Calculated properties

K3LiSiO4 (C2) / r2SCAN / volume of the conventional unit cell (36 atoms): 571.7 Å³ / volume per atom: 15.88 Å³